DFT results

Sr3SnNb8O24 (C2) by r2SCAN → total spin moment 0.00 μB/formula unit